Computed values

Na3Sr2UO6 [C2/m, no. 12] | r2SCAN+U | calculated band gap 2.73 eV
Y3Zn2CdIn6 [C2/m, no. 12], uniaxial [010] strain of +1% | DFT (r2SCAN) (remark: without LO-TO splitting) | highest zone-center phonon frequency 187 cm-1
Pb4MgSe5 [C2/m, no. 12] | hybrid DFT (HSE06) | calculated least direct gap 1.28 eV
K2NaY2(AsO4)3 [I41/acd, no. 142] | hybrid DFT (HSE06) | net magnetic moment 0.00 μB/atom
ZrGa2-type TiAl2 | rev-vdW-DF2 (remark: doubtful: it includes the strain energy of another functional's geometry) | formation energy -0.43 eV/atom
NbRh3 [Pm-3m] | DFT (r2SCAN) | states at the Fermi level 0.50 per eV per atom
Ti2AlC(0001)/tetragonal HfO2(001) | r2SCAN+rVV10 (remark: this method failed a lab check: work of separation) | work of separation 3.37 J/m²
Er2O2Se [P-3m1], holes | r2SCAN + SOC | Seebeck coefficient at 600 K (doping 1e+18 per cm³) 582 μV/K | Seebeck coefficient at 600 K (doping 1e+19 per cm³) 385 μV/K | Seebeck coefficient at 600 K (doping 1e+20 per cm³) 198 μV/K | Seebeck coefficient at 600 K (doping 1e+21 per cm³) 72 μV/K